DFT results

compound & symmetry & theory & remark & result \\
\hline
cubic perovskite RbUO$_3$ & - & PBEsol+U & other calculations of this phase find no net moment & total spin moment 1.0 μB per formula unit \\
AuRh & P$\bar{6}$m2 & DFT-r2SCAN & another spin order may be lower & net moment 1.01 μB/formula unit \\
Pt2HgZn & P4/mmm & DFT-r2SCAN & - & magnetic moment per formula unit 0.00 μB \\
Li$_3$VSe$_4$ & I$\bar{4}$2m & DFT-r2SCAN & - & magnetic moment per formula unit 0.00 μB \\
Ba3Th20P24 & P-3m1 & DFT-r2SCAN & - & magnetic moment per formula unit 0.00 μB \\
CaCd$_7$Al$_4$As$_4$S$_8$ & Cm & r²SCAN+rVV10 & - & magnetic moment per formula unit 0.00 μB \\
ScNiCuAl & F$\bar{4}$3m & DFT-r2SCAN & - & total spin moment 0.00 μB/formula unit \\
NiFeInO$_4$ & R3m & r²SCAN+U & - & magnetic moment 0.00 μB per formula unit \\